We ran r2SCAN+rVV10 on Na2CeBiSe4 [P2/m, monoclinic] and found that its magnetic moment is 0.1 μ_B/atom.
When ordered Hf0.5Zr0.5SeTe [C2/m, monoclinic] ((100)-plane biaxial strain: -2.4%, cell clamped out of plane) is calculated with rev-vdW-DF2, the N(E) within ~0.2 eV of EF is 0.190 states/eV per atom.
We ran DFT (r2SCAN) on Mg2Zn2Ga [Immm] and found that its wavelength of the reflectance dip is 550 nm and its R at the reflectance dip is 69 %.
When Sr2CaSn5 (111) [Cmcm, orthorhombic] (outermost layer Ca, subsurface Sr) is calculated with DFT (r2SCAN), the surface energy σ is 0.5 J m⁻².
We ran r2SCAN+rVV10 on In3Al2P4N [R3m, rhombohedral] and found that its formation enthalpy is -0.4 eV/atom.
When ordered PbS0.5Se0.25Te0.25 [P4mm, tetragonal] (+3% [100] uniaxial strain) is calculated with hybrid DFT (HSE06), the V/N is 30 A^3/atom.
When Nb7Sn [I4/mmm, tetragonal] ((110)-plane biaxial strain: +2.4%, cell clamped out of plane) is calculated with hybrid DFT (HSE06), the computed E_gap is 0.0 eV.
We ran hybrid DFT (HSE06) on ordered CuGa0.5Al0.5S2 [I-4, tetragonal] and found that its computed direct gap Eg^dir is 2.61 eV.
When Y2NiS [Cmcm, orthorhombic] is calculated with DFT (r2SCAN), the real part of the dielectric function at 633 nm is -5.8 and the imaginary dielectric function ε2(633 nm) is 13.
We ran DFT (r2SCAN) on Ba2Rh3 [Cmce, orthorhombic] and found that its ε2 at 3 eV excluding the intraband (Drude) term is 14 and its ε2 at 5 eV excluding the intraband (Drude) term is 5.8.
When YScInN3 [Imm2] (-1.5% biaxial strain in the (001) plane, other dimensions held) is calculated with DFT (PBEsol), the strain-induced change in total energy is 8.383 meV atom⁻¹ and the half-trace of the in-plane stress tensor (compression negative) is -7.182 GPa.
When CoNiSn4 (11-20) [R-3m, rhombohedral] (4.3 Å thick film) is calculated with DFT (PBEsol), the work function φ is 4.4 eV.
When BaSrIn4 [Imm2] is calculated with DFT (r2SCAN), the CIELAB lightness L* is 83, the color coordinate a* is 0.00, the b* (CIELAB color) is -1 and the C* value in CIELAB color space is 1.
When Hf4ZrN6 [Cmcm, orthorhombic] is calculated with DFT (r2SCAN), the ε2 at 0.5 eV excluding the intraband (Drude) term is 31, the ε2 at 0.75 eV excluding the intraband (Drude) term is 24, the ε2 at 1 eV excluding the intraband (Drude) term is 16, the ε2 at 1.25 eV excluding the intraband (Drude) term is 11, the ε2 at 1.5 eV excluding the intraband (Drude) term is 4.8 and the ε2 at 2 eV excluding the intraband (Drude) term is 2.2.
When a (100) film of ScCoC2 (about 12 Å thick) is calculated with HISS, the N(E) within ~0.2 eV of EF is 0.097 states/eV per atom.
When SnNb3S6 [P6322, hexagonal] is calculated with DFT (r2SCAN), the TCR at room temperature is 0.38 % per K, the 77 K resistivity is 9.2 μΩ cm, the lowest 8 nm nanowire resistivity among the three axes at room temperature is 73 μΩ cm, the current-weighted carrier mean free path ℓ (300 K) is 5.0 nm, the Drude relaxation time at room temperature is 13 fs and the Wiedemann–Franz estimate of κe at room temperature is 9.8 W/(m K).